Computed values

Pt4Ga7 [Fd-3m, No. 227]; r2SCAN; volume: 18.5 Å³ per atom
Na2BrI [P4/mmm]; LDA; volume: 27.8 Å³ per atom
ScTiSnN [P63mc, No. 186]; MACE-MPA-0 (machine-learned potential); volume: 15.7 Å³ per atom
P2Se [P21/m, No. 11]; r²SCAN+rVV10; volume: 21.3 Å³ per atom
SrCaPb2O6 [Pmc21, No. 26]; r2SCAN; volume: 14.2 Å³ per atom
Fe3Ni2Pt2 [C2/m, No. 12]; r2SCAN; volume: 12.7 Å³ per atom
PtCuGaAl [F-43m, No. 216]; MACE-MPA-0 (machine-learned potential); volume: 14.1 Å³ per atom
Ag2CuSbTe4 [I-42m]; r²SCAN+rVV10; volume: 30.7 Å³ per atom